Within r²SCAN+rVV10, BaCaNi3 (P3m1) is found to have a states at the Fermi level per eV per atom of its element (Ba 5d) of 0.47, a states at the Fermi level per eV per atom of its element (Ca 3d) of 0.23 and a states at the Fermi level per eV per atom of its element (Ni 3d) of 0.63.
Tl3SeBr (C2/m) was studied in HSE06, where its theoretical least direct gap equals 1.29 eV, its theoretical band gap with spin-orbit coupling equals 0.64 eV and its theoretical least direct gap with spin-orbit coupling equals 1.16 eV.
Within r²SCAN+rVV10 shifted to the HSE06 gap, Zr2Br3Cl (Pmn21) is found to have a refractive index at long wavelengths of 3.08, an electronic permittivity of 9.47, a refractive index at 589 nm of 2.80, a birefringence at long wavelengths of 1.713, a birefringence at 589 nm of 0.918 and an onset of direct absorption at 1 per μm of 1.21 eV.
Within r2SCAN, 119Sn Mössbauer spectroscopy of La6Mg5Sn (Cmmm) is found to have an isomer shift against CaSnO3 or SnO2 (Sn) of 1.93 mm/s, a quadrupole splitting (Sn) of -0.12 mm/s, a field gradient Vzz (Sn) of 1.38 ×10²¹ V/m² and a field gradient's asymmetry (Sn) of 0.43.